Simulation summary

RuTiTaO<sub>6</sub> (space group P4<sub>2</sub>nm, #102) by PET-OMat-S (machine-learned potential) → volume of the unit cell (Z = 2) 202.2 Å³
AcCoO3 (space group Pm-3m) by r²SCAN → unit-cell volume (5 atoms) 59.25 Å³
cubic double perovskite Sr<sub>2</sub>ZnMoO<sub>6</sub> by CHGNet 0.3.0+D3(BJ) (machine-learned potential) → unit-cell volume 508.8 Å³, number of formula units Z 4
NaCl-type barium monosulfide by PET-OMAD-S (machine-learned potential) → volume of the unit cell 255.5 Å³, number of formula units Z 4
Ti<sub>2</sub>NbGaB<sub>4</sub> (space group P3m1, #156) by GGA-PBE → unit cell volume 87.12 Å³, number of formula units Z 1
Na<sub>2</sub>NiPoO<sub>6</sub> (space group P-31c, #163) by r²SCAN+U → unit cell volume 246.0 Å³, number of atoms in the cell 20
inverse perovskite Sc<sub>3</sub>InC by r²SCAN → volume of the unit cell (5 atoms) 94.21 Å³, volume per atom 18.84 Å³
Mg<sub>2</sub>Zr<sub>3</sub>O<sub>8</sub> (space group C2/m, #12) by GGA-PBEsol → cell volume V (26 atoms) 333.8 Å³, volume per atom 12.84 Å³
Sc3RhC4 (space group Immm) by r²SCAN → unit-cell volume (16 atoms) 185.3 Å³
Sn<sub>4</sub>O (space group Pm-3m, #221) by HSE → volume of the conventional unit cell 115.7 Å³, number of formula units Z 1
La<sub>2</sub>PdGa<sub>3</sub> (space group Fmmm, #69) by r²SCAN → unit cell volume 1128 Å³, number of atoms in the cell 48, volume per atom 23.49 Å³
Mn<sub>2</sub>FeIn (space group F-43m, #216) by HSE (remark: not the ground state; doubtful) → volume of the conventional unit cell 276.7 Å³, number of atoms in the cell 16
GeSiC (space group I-4m2, #119) by PET-OMat-S (machine-learned potential) → unit cell volume 170.4 Å³, number of atoms in the cell 12
RhCo<sub>3</sub> (space group R-3m, #166) by PET-OMat-S (machine-learned potential) → conventional cell volume (hexagonal axes) 142.9 Å³, number of formula units Z 3
Bi<sub>4</sub>MoTeO<sub>12</sub> (space group P2<sub>1</sub>, #4) by r²SCAN → volume of the unit cell 483.8 Å³, number of atoms in the cell 36
TiMo<sub>2</sub>NbO<sub>8</sub> (space group Cmm2, #35) by PET-OMat-S (machine-learned potential) (remark: doubtful: it relaxed to a cell whose proportions differ from the given one's by over 8%) → cell volume V (Z = 2) 286.6 Å³